Calculated properties

r²SCAN+rVV10 run on Li2ZrWO6 (P4/m) finished: unit cell volume = 115.7 Å³, number of formula units Z = 1
HSE06 hybrid DFT run on GaAl3N4 (P3m1) finished: volume of the conventional unit cell = 84.96 Å³, number of formula units Z = 1, volume per atom = 10.62 Å³
vdW-DF-cx run on KCdI2Br (P4/mmm) finished: unit cell volume (Z = 1) = 189.6 Å³
r2SCAN meta-GGA run on In4Bi3N (P-43m) finished: cell volume V (8 atoms) = 250.8 Å³
DFT-LDA run on Lu2IrCo (P4/mmm) finished: volume of the conventional unit cell (Z = 1) = 67.53 Å³
DFT-LDA run on MgZnSe2 (P3m1) finished: unit cell volume = 93.59 Å³, number of formula units Z = 1
r2SCAN meta-GGA run on SrFe6Sb (P4/nmm) finished: volume of the conventional unit cell = 293.9 Å³, number of formula units Z = 2
r²SCAN+rVV10 run on TaTe3 (Cmcm) finished: unit cell volume (Z = 4) = 429.9 Å³, volume per atom = 26.87 Å³
r2SCAN meta-GGA run on Ta4WSi3 (I4/mcm) finished: unit cell volume (Z = 4) = 494.1 Å³, volume per atom = 15.44 Å³
r2SCAN meta-GGA run on Cu2CdSiS3Se (Cm) finished: unit cell volume (16 atoms) = 317.7 Å³
r2SCAN meta-GGA run on CsScS2 (R3m) finished: unit-cell volume (hexagonal axes) = 312.0 Å³, number of atoms in the cell = 12, volume per atom = 26.00 Å³
r²SCANh run on KSbO3 (R-3) finished: unit cell volume (hexagonal axes, 30 atoms) = 457.5 Å³
MACE-MPA-0 (machine-learned potential) run on Heusler Ni2MnSn (Fm-3m) finished: volume of the unit cell (16 atoms) = 223.3 Å³
r2SCAN meta-GGA run on Y2AuIn (Fm-3m) finished: cell volume (16 atoms) = 399.8 Å³
r2SCAN meta-GGA run on Mn8Ru3Pd (P4/mmm) (remark: doubtful: it relaxed to a cell whose proportions differ from the given one's by over 8%) finished: volume of the unit cell (Z = 1) = 167.8 Å³
r2SCAN meta-GGA run on ZnIr2Se4 (P-3m1) finished: volume of the conventional unit cell = 310.4 Å³, number of formula units Z = 2
PET-OMAD-S+D3(BJ) (machine-learned potential) run on CuInGeS4 (I-4) finished: cell volume (Z = 2) = 290.4 Å³
DFT (PBEsol) run on Ca3Cd2P4 (C2/m) finished: unit-cell volume (Z = 2) = 387.1 Å³, volume per atom = 21.50 Å³
r²SCAN+rVV10 run on TlPuSe4 (P4/nbm) finished: cell volume (12 atoms) = 325.0 Å³, volume per atom = 27.08 Å³
DFT (PBEsol) run on TiIrCoAl (P4mm) finished: unit cell volume (Z = 1) = 52.40 Å³
revTPSS run on Pd4Au3 (Immm) finished: volume of the unit cell (Z = 2) = 217.7 Å³
r2SCAN meta-GGA run on CsRbHg (R3m) finished: unit cell volume (hexagonal axes) = 616.4 Å³, number of atoms in the cell = 9
r2SCAN meta-GGA run on Li3CuO2 (P42/mcm) finished: unit cell volume = 110.4 Å³, number of atoms in the cell = 12, volume per atom = 9.200 Å³
r2SCAN meta-GGA run on In3WN5 (P21) finished: volume of the unit cell (Z = 4) = 596.5 Å³